Simulation summary

1. ScTa4C5 [R-3m]: DFT (r2SCAN) hull distance 34 meV per atom, cohesive energy 8.15 eV atom⁻¹, density of states at the Fermi level 0.26 per eV per atom, bare Sommerfeld coefficient 6.2 mJ/(mol K²), crystal density 12.14 g/cc, formation energy with SOC -0.753 eV atom⁻¹
2. Sr4Nb3VO12 [Im-3m]: r²SCAN+U hull distance 0.0 meV per atom, density of states at the Fermi level 0.14 per eV per atom, bare Sommerfeld coefficient 6.4 mJ/(mol K²), crystal density 5.60 g/cc